Simulation summary

At the r2SCAN+rVV10 level, trigonal RaSr₂I₆ in P3̄1m shows a unit cell volume of 437.7 Å³ and a number of atoms in the cell of 9.

At the PBEsol level, monoclinic NaLiRu₂O₆ in C2 shows a unit cell volume (20 atoms) of 221.2 Å³ and a volume per atom of 11.06 Å³.